Simulation summary

Q: What does r²SCAN+rVV10 give for HgIn2S4 in R3m?
A: The volume of the unit cell (hexagonal axes, Z = 3) is 515.6 Å³.

Q: What does SCAN give for Ag2CuSn in P3m1?
A: The volume of the unit cell is 71.35 Å³ and the number of atoms in the cell is 4.

Q: What does PBEsol give for W2Rh3Co3 in Amm2?
A: The volume of the unit cell (16 atoms) is 202.6 Å³.

Q: What does r2SCAN give for CmNiAl2 in Cmcm?
A: The volume of the unit cell (16 atoms) is 290.2 Å³.